compound & space group & functional & result \\
\hline
KBeH3 & No. 19 & r2SCAN+rVV10 & density 1.31 g cm⁻³; atomisation energy per atom 2.68 eV atom⁻¹ \\
XeCl2 & Ibam & r2SCAN+D3 & density 2.81 g cm⁻³; ΔE vs. competing phases 19 meV/atom \\
CsCo2F7 & No. 51 & r2SCAN+U & density 4.25 g cm⁻³; ΔE vs. competing phases 13 meV/atom \\
PaOs3B & Pm-3m & DFT-r2SCAN & density 18.12 g cm⁻³; atomisation energy per atom 7.79 eV atom⁻¹; electronic density of states at the Fermi level N(EF) 0.24 per eV per atom \\